SbTeO in No. 139 / SevenNet-0 (machine-learned potential) (remark: doubtful: it relaxed to a cell whose proportions differ from the given one's by over 8%) / unit cell volume: 281.5 Å³ / number of atoms in the cell: 12
TaSn in No. 216 / HSE / unit cell volume (Z = 4): 247.4 Å³ / volume per atom: 30.93 Å³
4H-Ge in P63/mmc / GGA-PBE / unit cell volume (8 atoms): 191.0 Å³ / volume per atom: 23.87 Å³
GaAl₆BN₈ in No. 156 / HSE / unit cell volume: 159.5 Å³ / number of atoms in the cell: 16
AlB2-type lutetium diboride / PBE+SOC / unit cell volume: 33.60 Å³ / number of atoms in the cell: 3
Li₃VS₄ in No. 215 / BLYP / unit cell volume (Z = 1): 229.3 Å³ / volume per atom: 28.67 Å³
KCuNbN₂ in No. 115 / GGA-PBEsol / unit cell volume: 83.78 Å³ / number of atoms in the cell: 5
LiSeAsTe in No. 8 / PET-OMat-S (machine-learned potential) / unit cell volume (8 atoms): 198.4 Å³